crystal & symmetry & method & theoretical density [g/cm³] & E_hull (compound itself excluded from the hull) [meV per atom] & cohesive energy Ec [eV/atom] \\
\hline
Ba2MgMoN4 & P2_1, No. 4 & r2SCAN meta-GGA & 5.13 & 16 & 4.86 \\